DFT results

According to r2SCAN+rVV10, C15H9BrN2O3S [P-1] has an effective hole mass along a direction 5° from the a axis of 3.3 mₑ and an effective mass of holes at 12° to the ac-plane normal of 8.5 mₑ.

According to r2SCAN+rVV10, C21H16O2S [P1] has a hole mass mh at 18° off the b-axis of 20 mₑ and a mh* (28° from a*) of 35 mₑ.

According to r2SCAN+U, V3OF7 [C2221] has an effective mass of holes in the a direction of 6.4 mₑ and a c-axis hole effective mass of 10 mₑ.

According to DFT-r2SCAN, triclinic NaPrSe2O8 [P-1] has a hole effective mass at 20° from [11−1] of 3.6 mₑ, a hole effective mass at 12° from [011] of 5.0 mₑ and an effective hole mass along a direction 20° from the a axis of 25 mₑ.

According to r2SCAN+rVV10, orthorhombic NH20AlB4 [Fddd] has an effective mass of holes in the a direction of 2.4 mₑ, a b-axis hole mass mh,b of 4.5 mₑ and a c-axis hole effective mass of 10 mₑ.

According to DFT-r2SCAN, monoclinic W2EuCsO8 [C2/c] has an effective mass of holes at 7° to the ab-plane normal of 2.6 mₑ, a b-axis hole mass mh,b of 6.2 mₑ and an effective hole mass along a direction 7° from the a axis of 9.2 mₑ.

According to r2SCAN+U+rVV10, triclinic FeCO5 [P1] has a hole effective mass at 9° from [101] of 6.3 mₑ, a hole effective mass at 15° from [1−1−1] of 18 mₑ and a hole effective mass at 13° from [11−1] of 35 mₑ.

According to r2SCAN+rVV10, RbNa2AcBr6 [R3] has a mh* (ab plane) of 6.7 mₑ and a c-axis hole effective mass of 19 mₑ.

At the DFT-r2SCAN level, tetragonal Sr3GeO5 [I4cm] shows a mh* (ab plane) of 1.4 mₑ and a c-axis hole effective mass of 35 mₑ.

According to DFT-r2SCAN, monoclinic CrY2Tl3S6 [C2/m] has an out-of-plane hole effective mass (⊥ ab) of 0.21 mₑ, an effective mass of holes in the a direction of 0.74 mₑ and a b-axis hole mass mh,b of 0.77 mₑ.

At the r2SCAN+U+rVV10 level, monoclinic CoTlRbBr4 [P21/m] shows a b-axis hole mass mh,b of 5.7 mₑ, an effective hole mass along a direction 8° from the a axis of 7.8 mₑ and an effective mass of holes at 8° to the ab-plane normal of 12 mₑ.

According to DFT-r2SCAN, monoclinic PaBa2N3 [C2/m] has a hole effective mass at 3° from [10−1] of 0.46 mₑ, a mh* along [101] of 1.2 mₑ and a b-axis hole mass mh,b of 1.4 mₑ.

At the r2SCAN+U level, Ge3MoF9 [Cc] shows an effective mass of holes at 5° to the ab-plane normal of 4.1 mₑ, a b-axis hole mass mh,b of 20 mₑ and an effective hole mass along a direction 5° from the a axis of 26 mₑ.

At the DFT-r2SCAN level, monoclinic SiP2O7 [P21/c] shows a b-axis hole mass mh,b of 1.3 mₑ, a hole effective mass at 10° from [10−1] of 3.1 mₑ and a hole effective mass at 12° from [101] of 9.5 mₑ.

At the r2SCAN+rVV10 level, rhombohedral Rb6GeBr8 [R-3] shows a mh* (ab plane) of 11 mₑ and a c-axis hole effective mass of 22 mₑ.

At the DFT-r2SCAN level, Ca4Zn3F14 [P-62m] shows a mh* (ab plane) of 21 mₑ and a c-axis hole effective mass of 4.1 mₑ.